At the HISS level, the (10-11) surface of SrAg2Te2 (P-3m1) (3.5 Å film) shows a surface electron affinity χ of 2.7 eV.